Simulation summary

formula  symmetry  theory  remark  result
HfPd2Pt5  Fmmm  DFT (r2SCAN)  metallic, and in good metals electrons carry most of the heat  B/G 2.94; longitudinal wave speed cL 4.34 km s⁻¹; transverse sound velocity 2.10 km s⁻¹; average elastic wave velocity vm 2.36 km s⁻¹; θD 281 K; minimum lattice thermal conductivity κ_min 0.76 W/m-K
BaWO4(101) with a Mo(110) overlayer  -  r2SCAN+rVV10 with HSE06 band edges  -  Schottky barrier to the conduction band 1.84 eV
NiSn3Sr  I4mm  PBEsol with spin–orbit coupling  -  ρ(300 K) 21 μΩ cm
HfSi2/InAlAs2(001)  -  r2SCAN with HSE06 band edges  this method failed a lab check: a barrier's change between two contacts on one III–V crystal; this method failed a lab check: a barrier's change between two nitrides or other such compounds on Si or Ge  Schottky barrier to the conduction band 0.423 eV; Schottky barrier to the valence band 0.937 eV